Calculated properties

tetragonal Al3ZnAg4Sr2 (P-4m2, tetragonal) was studied in r2SCAN (remark: metallic, and in good metals electrons carry most of the heat), where its Pugh's ratio B/G equals 3.39, its longitudinal sound velocity equals 3.89 km s⁻¹, its sound velocity vT (shear mode) equals 1.79 km s⁻¹, its average speed of sound equals 2.02 km s⁻¹, its TD equals 215 K and its minimum phonon thermal conductivity equals 0.53 W/m-K.